## tetragonal K2AlH5 (P4/mmm, no. 123)
LDA results
calculated smallest direct gap: 2.056 eV

## Cs(NH3)OH (P21/c)
r²SCAN+rVV10 results
hole mass (at 3° from the normal to the bc plane): 12 m_e
hole mass (along b): 21 m_e
hole mass (at 3° from c): 31 m_e

## tetragonal La2MgNi4Sn3 (P-4m2, no. 115)
r2SCAN results
volume: 20.1 Å³/atom

## YScZn2 (Fm-3m)
r2SCAN results
absorption of a small sphere in water (400 to 700 nm): 16 μm²/μm³
absorption of a small sphere in water (700 to 1350 nm): 6.2 μm²/μm³

## trigonal Sn3As2Se6 (P-3, no. 147)
HSE06 results
calculated least direct gap: 0.70 eV
calculated band gap with spin-orbit coupling: 0.21 eV
calculated least direct gap with spin-orbit coupling: 0.67 eV

## FePt(100) deposited on CaCN2(01-12)
r²SCAN+rVV10 results
remark: this method failed a lab check: work of separation
work of separation: 1.20 J/m²

## hexagonal ZrNb3Mn4Si4 (P-62m, no. 189)
LDA results
remark: the magnetic order is undecided
net moment: 0.00 μB/atom

## monoclinic LaErS3(100) surface (P2_1/m, no. 11), S termination above Er (out of ErS), S (out of ErS) and LaS
r2SCAN results
surface energy: 0.76 J/m2